PBEsol+SOC predicts that ZrVRu$_2$ [P4/mmm] (remark: another spin order may be lower) has a total magnetic moment of 0.64 μB per formula unit.
r²SCAN predicts that Rb$_2$CrSe$_2$ [Ibam] has a magnetic moment per formula unit of 0.00 μB.